Task: estimate the DFT (r2SCAN) result for tetragonal NaInS2 in I-42d.
Answer: total magnetic moment 0.00 μB per formula unit

Task: estimate the DFT (r2SCAN) result for monoclinic Sc4SeS4 in C2/m.
Answer: magnetic moment 0.00 μB per formula unit

Task: estimate the r2SCAN+rVV10 result for trigonal ZrSnS4 in P-3m1.
Answer: net moment 0.00 μB/formula unit

Q: What does hybrid DFT (HSE06) give for tetragonal MgNd2CoCd in P4/mmm (remark: another spin order may be lower)?
A: The net moment is 6.52 μB per formula unit.

Task: estimate the PBEsol+SOC result for tetragonal MnMgGe in I4mm (remark: another spin order may be lower).
Answer: net magnetic moment 2.56 μB per formula unit

Q: What does DFT (r2SCAN) give for rhombohedral Na3LuF6 in R-3?
A: The net magnetic moment is 0.00 μB per formula unit.

Q: What does r2SCAN+rVV10 give for tetragonal K2TcBr5Cl in I4mm?
A: The magnetic moment per formula unit is 0.00 μB.

Q: What does r2SCAN+D3 give for triclinic Sb6O11 in P1?
A: The total magnetic moment is 0.00 μB per formula unit.

Task: estimate the PBEsol+SOC result for tetragonal CrNiAl2 in P4/mmm (remark: other calculations of this phase find no net moment).
Answer: magnetic moment 2.19 μB per formula unit

Task: estimate the DFT (r2SCAN) result for tetragonal NiCoIrAl3 in P4mm (remark: another spin order may be lower).
Answer: magnetic moment per formula unit 0.80 μB

Task: estimate the r2SCAN+rVV10 result for tetragonal Sr2TiFeO6 in P4/mmm.
Answer: magnetic moment per formula unit 3.80 μB

Q: What does AM05 give for tetragonal Pt3Ni in P4/mmm?
A: The total magnetic moment per formula unit is 1.47 μB.

Q: What does SCAN give for hexagonal CoAl in P6/mmm (remark: another spin order may be lower)?
A: The net magnetic moment is 1.29 μB per formula unit.

Task: estimate the DFT-PBE result for rhombohedral NaTiNI in R3m (remark: another spin order may be lower).
Answer: magnetic moment per formula unit 0.94 μB

Task: estimate the hybrid DFT (HSE06) result for orthorhombic Li5AlO4 in Pmmn.
Answer: net moment per formula unit 0.00 μB

Task: estimate the vdW-DF-cx result for rhombohedral As3Te4 in R-3m.
Answer: magnetic moment 0.00 μB/formula unit

Q: What does DFT (LDA) give for trigonal HfTiVTe6 in P3m1 (remark: another spin order may be lower)?
A: The net magnetic moment per formula unit is 1.14 μB.

Q: What does r2SCAN+D4 give for orthorhombic Hg2SiO4 in Pbcn?
A: The magnetic moment is 0.00 μB per formula unit.

Q: What does DFT (r2SCAN) give for NaZnZr2F11 in C2/m?
A: The total spin moment is 0.00 μB per formula unit.

Task: estimate the r2SCAN+rVV10 result for HfZrSnO5 in P21/c.
Answer: magnetic moment 0.00 μB/formula unit

Task: estimate the DFT (r2SCAN) result for tetragonal SrRuH8 in I4_1/acd.
Answer: net magnetic moment per formula unit 0.00 μB

Task: estimate the r2SCAN+rVV10 result for rhombohedral Li2TaNbIr2Ga2 in R3m.
Answer: net magnetic moment 0.00 μB per formula unit

Q: What does DFT-PBEsol give for hexagonal YRu3B2 in P6/mmm?
A: The net magnetic moment per formula unit is 0.00 μB.

Q: What does WC give for rhombohedral NaBiRu2O6 in R3 (remark: another spin order may be lower)?
A: The magnetic moment per formula unit is 3.63 μB.

Q: What does DFT (r2SCAN) give for rhombohedral Li3MgMnN3 in R-3?
A: The total spin moment is 0.00 μB per formula unit.

Q: What does DFT-PBEsol give for orthorhombic MnTeO3 in Pnma?
A: The net magnetic moment is 0.00 μB per formula unit.

Q: What does HSE06+D3 give for Mg4ZnO5 in I4/m?
A: The net magnetic moment is 0.00 μB/formula unit.

Task: estimate the DFT (r2SCAN) result for monoclinic YPO4 in P2_1/c.
Answer: magnetic moment 0.00 μB per formula unit

Task: estimate the DFT (r2SCAN) result for YGe3N3 in P1.
Answer: total magnetic moment 0.00 μB per formula unit

Q: What does DFT (r2SCAN) give for tetragonal FeCoIr2 in I-4m2 (remark: the magnetic order is undecided)?
A: The magnetic moment is 4.75 μB/formula unit.

Task: estimate the DFT (r2SCAN) result for Fe3NiP8 in P2/m.
Answer: total magnetic moment per formula unit 0.00 μB

Q: What does r2SCAN+D4 give for 2H-TaS2 (remark: the magnetic order is undecided)?
A: The net magnetic moment is 0.71 μB per formula unit.